First-principles data

Crystal	Symmetry	Theory	Result
rhombohedral Cu4 P2 Sc1	No. 166	PBEsol	volume of the unit cell (hexagonal axes, Z = 3) 274.6 Å³
hexagonal Ir1 V3 Zr2	No. 194	PBEsol	volume of the unit cell (Z = 2) 193.1 Å³
Dy3Ni4Si4	Immm	r2SCAN	conventional cell volume 360.8 Å³; number of formula units Z 2
monoclinic Ga2 Si5 Sr4	No. 10	r2SCAN	unit cell volume 274.1 Å³; number of formula units Z 1
tetragonal ordered Cs₀.₇₅Rb₀.₂₅MgP	No. 107	PBEsol	cell volume V (24 atoms) 667.1 Å³; volume per atom 27.80 Å³
monoclinic Cd3 Mg1 S10 Zn6	No. 6	HSE06	volume of the unit cell 436.8 Å³; number of formula units Z 1; volume per atom 21.84 Å³
monoclinic ordered Cs₀.₅K₀.₅AgO₂	No. 5	PBEsol	volume of the conventional unit cell 358.1 Å³; number of atoms in the cell 16; volume per atom 22.38 Å³
rhombohedral O14 Sn1 Ti3 Y4	No. 166	r2SCAN	volume of the unit cell (hexagonal axes, Z = 3) 792.0 Å³; volume per atom 12.00 Å³
NbIr2Co	Ama2	rMS-RPBEl	volume of the conventional unit cell (Z = 4) 221.2 Å³; volume per atom 13.83 Å³
monoclinic Al1 Ga1 In2 P4	No. 8	PET-MAD-S 1.6 (machine-learned potential)	cell volume 366.2 Å³; number of formula units Z 2
rhombohedral Fe1 Ni6	No. 148	r2SCAN	unit-cell volume (hexagonal axes, 21 atoms) 224.5 Å³
CaSeO3	Pnma	MACE-MPA-0 (machine-learned potential)	cell volume V 300.9 Å³; number of formula units Z 4
MgCdZn2S4	I-42m	r2SCAN	volume of the unit cell (16 atoms) 346.2 Å³
cubic Al1 Au2 Sc1	No. 225	PBEsol	unit cell volume 275.6 Å³; number of formula units Z 4; volume per atom 17.22 Å³
zinc blende SiGe	-	GFN1-xTB (tight binding)	volume of the unit cell 185.1 Å³; number of formula units Z 4
monoclinic Ge2 S2 Sn1 Te1	No. 8	PET-OMAD-S (machine-learned potential)	volume of the unit cell 276.4 Å³; number of atoms in the cell 12
tetragonal Nb1 Pt1	No. 123	LDA	volume of the conventional unit cell 31.06 Å³; number of atoms in the cell 2
tetragonal Nb8 Pd1	No. 139	SG4	cell volume 309.8 Å³; number of atoms in the cell 18
monoclinic Ga1 In3 O6	No. 6	PBEsol	volume of the conventional unit cell 124.8 Å³; number of formula units Z 1
cubic B6 Co8 Ni15	No. 225	r2SCAN	volume of the conventional unit cell (116 atoms) 1104 Å³
orthorhombic N1 S3 Sm3	No. 62	r2SCAN	cell volume (28 atoms) 625.5 Å³
tetragonal Ca5 Sb1 Sn2	No. 140	r2SCAN	cell volume (Z = 4) 998.1 Å³
Sr2Au3Si	Pmm2	PET-MAD-S 1.6 (machine-learned potential)	unit cell volume (6 atoms) 151.0 Å³; volume per atom 25.17 Å³
triclinic Se8 Sn2 Ta1 V1	No. 2	r²SCAN+rVV10	unit cell volume 294.1 Å³; number of formula units Z 1; volume per atom 24.51 Å³
monoclinic CoGe	C2/m	r2SCAN	unit cell volume (Z = 8) 207.4 Å³
MgCu2-type YNi₂	-	PBEsol	volume of the conventional unit cell 353.2 Å³; number of atoms in the cell 24; volume per atom 14.71 Å³
infinite-layer SrCuO₂	-	HSE06	unit cell volume (4 atoms) 52.84 Å³
rhombohedral ordered Sn₀.₁Si₀.₉	No. 160	PBEsol	unit cell volume (hexagonal axes, 30 atoms) 638.7 Å³
ScAsTe	P4/nmm	r²SCAN+rVV10	volume of the conventional unit cell 132.2 Å³; number of atoms in the cell 6; volume per atom 22.03 Å³
tetragonal Be1 O2 Zn1	No. 122	r2SCAN	volume of the conventional unit cell 144.2 Å³; number of atoms in the cell 16; volume per atom 9.012 Å³
trigonal Cl2 Sr2 Te1	No. 164	PET-OMat-S+D3(BJ) (machine-learned potential)	conventional cell volume 157.2 Å³; number of atoms in the cell 5; volume per atom 31.45 Å³
rhombohedral Be8 Li1 Lu1 Pt2	No. 160	r2SCAN	unit cell volume (hexagonal axes, Z = 3) 380.5 Å³; volume per atom 10.57 Å³